DFT results

We ran r2SCAN on Y₂Mn₁₇C₃ [R3] and found that its net magnetic moment is 2.04 μB/formula unit.

When CsCu2As [I41/amd] is calculated with HSE06, the net magnetic moment is 0.00 μB/formula unit.

When SrMg₆In₄ [P6̄m2] is calculated with PBEsol, the net magnetic moment is 0.00 μB/formula unit.

When Ba₂MnO₃ [Immm] is calculated with LDA (remark: another spin order may be lower), the net magnetic moment is 3.42 μB/formula unit.

When LaO(OH) [Pmn2₁] is calculated with optB86b-vdW, the net magnetic moment is 0.00 μB/formula unit.

When ScBO₃ [Cmcm] is calculated with r2SCAN, the net magnetic moment is 0.00 μB/formula unit.

We ran r2SCAN on V4Mn3Ru [Pmmm] and found that its net magnetic moment is 0.42 μB/formula unit.

We ran HSE06 on MnGaO₃ [P2₁] and found that its net magnetic moment is 1.0 μB/formula unit.

When Ag₈Mg₃Ga₄RhF₂₈ [P1] is calculated with r2SCAN (remark: the magnetic order is undecided), the net magnetic moment is 1.00 μB/formula unit.

When Na₅Te₃ [Fmmm] is calculated with r²SCAN+rVV10, the net magnetic moment is 0.00 μB/formula unit.

When RhCo [Pmmn] is calculated with r2SCAN, the net magnetic moment is 2.49 μB/formula unit.

When MgSiAsP [I2₁2₁2₁] is calculated with r²SCAN+rVV10, the net magnetic moment is 0.00 μB/formula unit.

When Ti8CN7 [Fm-3m] is calculated with r2SCAN, the net magnetic moment is 0.00 μB/formula unit.

We ran r²SCAN+D4 on BOCl [P2₁/c] and found that its net magnetic moment is 0.00 μB/formula unit.

We ran r²SCAN+rVV10 on Cs2NiCdH6 [Fm-3m] and found that its net magnetic moment is 0.00 μB/formula unit.

When Ag₁₆Be₇NiGe₈S₃₂ [C2] is calculated with r2SCAN (remark: the magnetic order is undecided), the net magnetic moment is 2.00 μB/formula unit.